## Ge₅Sb₃ (space group Pm3̄m)
MACE-MPA-0 (machine-learned potential) results
cell volume (8 atoms): 188.3 Å³
volume per atom: 23.54 Å³

## Zn₂CoTeO₆ (space group C2/c)
r2SCAN+U results
volume of the unit cell (40 atoms): 459.6 Å³
volume per atom: 11.49 Å³

## As₄SSe₅ (space group C2/m)
DFT (r2SCAN) results
unit-cell volume: 486.1 Å³
number of formula units Z: 2

## ScZn₄Ga₂ (space group P2/m)
DFT (r2SCAN) results
unit cell volume: 112.7 Å³
number of atoms in the cell: 7
volume per atom: 16.10 Å³

## Heusler Co₂TiAl
r2SCANh results
volume of the conventional unit cell: 200.0 Å³
number of formula units Z: 4
volume per atom: 12.50 Å³

## AgGa₂ (space group P4/mmm)
PET-OMat-S (machine-learned potential) results
conventional cell volume (3 atoms): 56.21 Å³
volume per atom: 18.74 Å³

## Sn₂ScTaO₆ (space group Pmm2)
r2SCAN+rVV10 results
unit cell volume: 136.2 Å³
number of atoms in the cell: 10

## ordered TlGeCl₁.₅Br₁.₅ (space group P4̄m2)
DFT-PBEsol results
unit cell volume (10 atoms): 291.0 Å³
volume per atom: 29.10 Å³